Computed values

Ba2AuBi3 (space group Pmm2) | r2SCAN+rVV10 | E_above_hull 98 meV per atom | atomization energy per atom 3.42 eV/atom | Fermi-level density of states 0.38 per eV per atom | unrenormalized Sommerfeld coefficient γ0 5.40 mJ/(mol K²) | density 8.40 g cm⁻³ | heat of formation with spin-orbit effects included -0.766 eV/atom
Sr3Ir4Si4 (space group Immm) | DFT-r2SCAN | E_above_hull 82 meV per atom | atomization energy per atom 5.58 eV/atom | Fermi-level density of states 0.33 per eV per atom | unrenormalized Sommerfeld coefficient γ0 8.5 mJ/(mol K²) | density 8.71 g cm⁻³ | heat of formation with spin-orbit effects included -0.782 eV/atom
Sc3CuSe (space group Cmcm) | DFT-r2SCAN | E_above_hull 87 meV per atom | atomization energy per atom 4.47 eV/atom | Fermi-level density of states 0.57 per eV per atom | unrenormalized Sommerfeld coefficient γ0 6.75 mJ/(mol K²) | density 4.42 g cm⁻³
Ba6Bi2AsSe (space group P21/c) | r2SCAN+rVV10 | E_above_hull 79 meV per atom | atomization energy per atom 3.79 eV/atom | Fermi-level density of states 0.35 per eV per atom | unrenormalized Sommerfeld coefficient γ0 8.3 mJ/(mol K²) | density 5.29 g cm⁻³ | heat of formation with spin-orbit effects included -1.366 eV/atom
La2RhIr (space group P21/m) | DFT-r2SCAN | E_above_hull 41 meV per atom | atomization energy per atom 5.87 eV/atom | Fermi-level density of states 0.32 per eV per atom | unrenormalized Sommerfeld coefficient γ0 3.00 mJ/(mol K²) | density 10.02 g cm⁻³ | heat of formation with spin-orbit effects included -0.745 eV/atom
Cs3NaTl2F9 (space group P-3m1) | DFT-r2SCAN | E_above_hull 56 meV per atom | atomization energy per atom 3.57 eV/atom | Fermi-level density of states 0.11 per eV per atom | unrenormalized Sommerfeld coefficient γ0 3.9 mJ/(mol K²) | density 5.84 g cm⁻³ | heat of formation with spin-orbit effects included -2.535 eV/atom
YPdSi3 (space group I4mm) | DFT-r2SCAN | E_above_hull 106 meV per atom | atomization energy per atom 5.05 eV/atom | Fermi-level density of states 0.30 per eV per atom | unrenormalized Sommerfeld coefficient γ0 3.50 mJ/(mol K²) | density 5.39 g cm⁻³
LaNi4Zn (space group F-43m) | DFT-r2SCAN | E_above_hull 71 meV per atom | atomization energy per atom 4.23 eV/atom | Fermi-level density of states 0.46 per eV per atom | unrenormalized Sommerfeld coefficient γ0 6.48 mJ/(mol K²) | density 8.50 g cm⁻³
Mg4Pd15Bi (space group P4/mmm) | DFT-r2SCAN | E_above_hull 10 meV per atom | atomization energy per atom 3.95 eV/atom | Fermi-level density of states 0.77 per eV per atom | unrenormalized Sommerfeld coefficient γ0 36.2 mJ/(mol K²) | density 10.13 g cm⁻³ | heat of formation with spin-orbit effects included -0.409 eV/atom
RbH2Cl8 (space group C2/m) | r2SCAN+rVV10 | E_above_hull 60 meV per atom | atomization energy per atom 2.15 eV/atom | Fermi-level density of states 0.04 per eV per atom | unrenormalized Sommerfeld coefficient γ0 1.1 mJ/(mol K²) | density 2.19 g cm⁻³
YNi4In (space group Cmmm) | DFT-r2SCAN | E_above_hull 54 meV per atom | atomization energy per atom 4.50 eV/atom | Fermi-level density of states 0.63 per eV per atom | unrenormalized Sommerfeld coefficient γ0 8.94 mJ/(mol K²) | density 8.09 g cm⁻³
Ag2InSn (space group P4/mmm) | DFT-r2SCAN | E_above_hull 134 meV per atom | atomization energy per atom 2.76 eV/atom | Fermi-level density of states 0.32 per eV per atom | unrenormalized Sommerfeld coefficient γ0 3.00 mJ/(mol K²) | density 8.85 g cm⁻³ | heat of formation with spin-orbit effects included 0.093 eV/atom
Cr2MnGeN (space group I4/mcm) | DFT-r2SCAN | E_above_hull 88 meV per atom | atomization energy per atom 4.10 eV/atom | Fermi-level density of states 0.52 per eV per atom | unrenormalized Sommerfeld coefficient γ0 6.15 mJ/(mol K²) | density 6.81 g cm⁻³
Sc4Ni2Rh (space group R-3m) | DFT-r2SCAN | E_above_hull 36 meV per atom | atomization energy per atom 4.96 eV/atom | Fermi-level density of states 0.49 per eV per atom | unrenormalized Sommerfeld coefficient γ0 8.05 mJ/(mol K²) | density 5.33 g cm⁻³
HfTaIr (space group Pmmn) | DFT-r2SCAN | E_above_hull 95 meV per atom | atomization energy per atom 7.80 eV/atom | Fermi-level density of states 0.68 per eV per atom | unrenormalized Sommerfeld coefficient γ0 4.80 mJ/(mol K²) | density 16.83 g cm⁻³ | heat of formation with spin-orbit effects included -0.658 eV/atom
Ba2Rh3PdBi4 (space group P-4m2) | r2SCAN+rVV10 | E_above_hull 21 meV per atom | atomization energy per atom 4.22 eV/atom | Fermi-level density of states 0.63 per eV per atom | unrenormalized Sommerfeld coefficient γ0 14.9 mJ/(mol K²) | density 10.14 g cm⁻³ | heat of formation with spin-orbit effects included -0.517 eV/atom
ErAuSn (space group P63mc) | DFT-r2SCAN (remark: 4f levels left out) | E_above_hull 70 meV per atom | Fermi-level density of states 0.11 per eV per atom | unrenormalized Sommerfeld coefficient γ0 0.81 mJ/(mol K²) | density 11.61 g cm⁻³ | heat of formation with spin-orbit effects included -0.893 eV/atom
CaPd2Au (space group R-3m) | DFT-r2SCAN | E_above_hull 0.0 meV per atom | atomization energy per atom 4.07 eV/atom | Fermi-level density of states 0.39 per eV per atom | unrenormalized Sommerfeld coefficient γ0 3.68 mJ/(mol K²) | density 9.78 g cm⁻³ | heat of formation with spin-orbit effects included -0.646 eV/atom
Sc6GeTe2 (space group Pnma) | DFT-r2SCAN | E_above_hull 0.0 meV per atom | atomization energy per atom 4.52 eV/atom | Fermi-level density of states 0.64 per eV per atom | unrenormalized Sommerfeld coefficient γ0 13.50 mJ/(mol K²) | density 4.80 g cm⁻³ | heat of formation with spin-orbit effects included -0.898 eV/atom
Ag2InSe2S (space group Cc) | r2SCAN+rVV10 | E_above_hull 87 meV per atom | atomization energy per atom 3.21 eV/atom | Fermi-level density of states 0.53 per eV per atom | unrenormalized Sommerfeld coefficient γ0 7.50 mJ/(mol K²) | density 5.62 g cm⁻³
Cu3Bi (space group Pm-3m) | DFT-r2SCAN | E_above_hull 296 meV per atom | atomization energy per atom 3.20 eV/atom | Fermi-level density of states 0.28 per eV per atom | unrenormalized Sommerfeld coefficient γ0 2.68 mJ/(mol K²) | density 10.62 g cm⁻³ | heat of formation with spin-orbit effects included 0.336 eV/atom
Hf4MnFe3 (space group P4/mmm) | DFT-r2SCAN | E_above_hull 80 meV per atom | atomization energy per atom 5.43 eV/atom | Fermi-level density of states 0.56 per eV per atom | unrenormalized Sommerfeld coefficient γ0 10.64 mJ/(mol K²) | density 12.26 g cm⁻³ | heat of formation with spin-orbit effects included -0.113 eV/atom
Pd8Al2Ge (space group Immm) | DFT-r2SCAN | E_above_hull 62 meV per atom | atomization energy per atom 4.55 eV/atom | Fermi-level density of states 0.36 per eV per atom | unrenormalized Sommerfeld coefficient γ0 9.3 mJ/(mol K²) | density 9.91 g cm⁻³
CuZn2GeSe4 (space group I-42m) | DFT-r2SCAN | E_above_hull 98 meV per atom | atomization energy per atom 3.08 eV/atom | Fermi-level density of states 0.46 per eV per atom | unrenormalized Sommerfeld coefficient γ0 8.72 mJ/(mol K²) | density 5.20 g cm⁻³